Task: estimate the HSE06 hybrid DFT result for YCoZnGe$_2$ (space group Pmma).
Answer: theoretical band gap 0.00 eV

Task: estimate the r2SCAN+D4 result for CuSO4 (space group P21/m) (remark: not the ground state).
Answer: theoretical band gap 1.05 eV

Q: What does r2SCAN meta-GGA give for Pb2BiTaO6 (space group Pmm2)?
A: The theoretical band gap is 1.72 eV.

Task: estimate the r2SCAN meta-GGA result for ZnLa$_2$ (space group Cmcm) (on the lattice of MgLa2).
Answer: theoretical band gap 0.00 eV

Task: estimate the WC result for Fe$_3$Zn (space group Fm$\bar{3}$m).
Answer: theoretical band gap 0.00 eV

Q: What does HSE06 hybrid DFT give for CdHgZn$_2$S$_4$ (space group P$\bar{4}$2m) (+5.4% shear strain between [110] and [001])?
A: The theoretical band gap is 1.93 eV.

Task: estimate the r2SCAN0 result for Ba$_2$SrWO$_6$ (space group C2/m) (+2.25% biaxial strain in the (010) plane).
Answer: theoretical band gap 5.32 eV

Q: What does r2SCAN meta-GGA give for Sr2RhZn5 (space group I4mm)?
A: The theoretical band gap is 0.00 eV.